Simulation summary

Calculations on tetragonal CaMgIn$_6$ [P4/mmm, tetragonal] with r²SCAN yield an absolute value of the nuclear quadrupole coupling constant of magnesium of 1.99 MHz and a highest pure quadrupole resonance frequency of magnesium of 0.596 MHz.
With r²SCAN, we obtain for CaLa2PdO6 [P21/c] an average electron effective mass of 2.50 m₀.
With r²SCAN+rVV10, we obtain for orthorhombic CsLi$_2$Br$_2$Cl [Cmcm, orthorhombic] a number of electrons in occupied 5p states per Cs atom of 6.0, a centroid of the occupied Cs 5p PDOS (E$_{VBM}$ = 0) of -6.28 eV, a number of electrons in occupied 4p states per Br atom of 5.8, a centroid of the occupied Br 4p PDOS (E$_{VBM}$ = 0) of -0.65 eV, a number of electrons in occupied 3p states per Cl atom of 5.8 and a centroid of the occupied Cl 3p PDOS (E$_{VBM}$ = 0) of -1.99 eV.
Calculations on a random alloy of Cu$_{0.75}$Ag$_{0.25}$GaS$_2$ [I$\bar{4}$2d, tetragonal] with r²SCAN yield an average volume per atom of 19 Å³/atom.
Calculations on orthorhombic Li$_3$AgBr$_4$ [Pmn2$_1$, orthorhombic] with HSE yield a calculated E$_g$^dir of 4.69 eV and a calculated E$_g$ (with SOC) of 4.63 eV.
With r²SCAN+rVV10, we obtain for triclinic CdCON$_2$H$_4$Cl$_2$ [P$\bar{1}$, triclinic] a calculated direct band gap deformation potential ∂E$_g$,dir/∂ln V of -0.87 eV and a bulk modulus B of 16.1 GPa.
Calculations on YRuPd2Ga4 [R-3m] with r²SCAN yield a 450 nm reflectance of 48 %, a 550 nm reflectance of 49 %, a 633 nm reflectance of 51 % and a 650 nm reflectance of 51 %.
Calculations on rhombohedral Pb$_4$S$_3$Te [R3m, rhombohedral] with GGA-PBEsol yield a lowest zone-center optical phonon frequency (negative if imaginary) of 19.70 cm⁻¹.
Calculations on TaNb4Se2S2 [C2/m] with LDA yield a magnetization M of 0.0 μ_B/atom.
Calculations on monoclinic Ge$_3$TeSe$_2$ [P2$_1$/m, monoclinic] with r²SCAN + spin-orbit coupling (remark: The undoped crystal's own electrons and holes change the coefficient by 10 μV/K or more up to 10¹⁸ per cm³ at 300 K, up to 10¹⁹ at 600 K and up to 10²⁰ at 900 K, and the second set's often at heavier doping and lower temperature too. Those values, of which some even have their sign reversed, hang on the gap, and on giving electrons and holes the same relaxation time. r2SCAN usually makes a gap too narrow. HSE06 gives these bands a gap of 0.42 eV) yield a carrier concentration n = p in the undoped material at 300 K of 1.5e+17 cm⁻³, a carrier concentration n = p in the undoped material at 600 K of 4.4e+18 cm⁻³ and a carrier concentration n = p in the undoped material at 900 K of 1.8e+19 cm⁻³.
With r²SCAN+U, we obtain for orthorhombic MnInCrO$_4$ [Imma, orthorhombic] (temp. 600 K) a median phonon mean free path for heat conduction of 74 nm, a median speed of heat-carrying phonons of 3.2 km/s and a τ$_{median}$ of heat-conducting phonons of 21 ps.
With PET-OMat-S (machine-learned potential), we obtain for orthorhombic Sr$_2$Ru$_2$NiIrAs$_4$ [C222, orthorhombic] (biaxially strained by -3.6% in the (010) plane) a total energy per atom referenced to zero strain of 22.19 meV per atom and an average in-plane stress (tensile positive) of -5.260 GPa.
With r²SCAN, we obtain for VZnAl2 [P4/mmm] a Re ε$_r$ at 633 nm wavelength of 3.2 and an ε$_2$ at 633 nm of 21.
With r²SCAN+rVV10 shifted to the HSE06 gap, we obtain for monoclinic Cs$_2$CuBr$_3$ [C2/c, monoclinic] a refractive index at 589 nm for light polarized at 17° to a of 1.73, a refractive index (589 nm, 41° from c) of 1.80 and a n$_b$(589 nm) of 1.81.
Calculations on orthorhombic RbNiU$_2$S$_4$ [Cmcm, orthorhombic] with r²SCAN yield a volume magnetization μ$_{0M}$ of 0.31 T and an electron spin polarisation at ε$_F$ of 99 %.
Calculations on tetragonal LiCuIn$_2$S$_4$ [I$\bar{4}$, tetragonal] with r²SCAN yield a m*$_{DOS}$ (electrons) of 0.20 m₀, an effective density of states at the conduction band edge at 300 K of 2.3e+18 cm⁻³, an energy separation to the next conduction band of 1.54 eV, a hole effective mass of 1.5 m₀, a density of states effective mass of holes of 4.2 m₀ and a VB effective density of states at 300 K of 2.1e+20 cm⁻³.